{"compound": "trigonal potassium tin bismuth hydride K5Sn2Bi2H3", "space_group": "P3m1", "method": "rev-vdW-DF2", "cell volume (12 atoms) [Å³]": 374.2}
{"compound": "orthorhombic strontium tin telluride Sr3SnTe4", "space_group": "Pmm2", "method": "DFT-PBEsol", "cell volume (Z = 1) [Å³]": 281.9}
{"compound": "Ba2LuInAu2Te6", "space_group": "C2/m", "method": "PET-OMat-S (machine-learned potential)", "cell volume [Å³]": 774.7, "number of atoms in the cell": 24}
{"compound": "Pt2CoNi", "space_group": "I-4m2", "method": "PET-OMat-S (machine-learned potential)", "cell volume [Å³]": 107.3, "number of formula units Z": 2}